When magnesium iron oxide (MgFeO$_3$) in R3 is calculated with r2SCAN, the unit-cell volume (hexagonal axes) is 288.6 Å³ and the number of atoms in the cell is 30. When RuCuAg in I4mm is calculated with PET-OMAD-S (machine-learned potential), the unit-cell volume (6 atoms) is 82.74 Å³. When BaMn$_2$B$_2$O$_6$ in I4/mcm is calculated with PBE+U, the unit-cell volume is 651.2 Å³ and the number of atoms in the cell is 44. When Cd$_2$InBi$_5$ intermetallic in C2/m is calculated with r²SCAN+rVV10, the unit-cell volume (Z = 2) is 491.0 Å³ and the volume per atom is 30.69 Å³.